First-principles data

Q: What does HSE06 give for Mg2Ca2SeS3 [Amm2, no. 38]?
A: The mass per unit volume is 2.746 g/cm3, the mean nearest-neighbor separation is 2.578 Å, the lattice parameter a is 5.562 Å, the unit-cell edge length b is 4.097 Å, the c is 16.13 Å and the average distance from S to its 5 nearest neighbors is 2.727 Å.

Task: estimate the PBEsol result for Zn2Be2S3Se [Pm, no. 6].
Answer: electron effective mass 0.53 m₀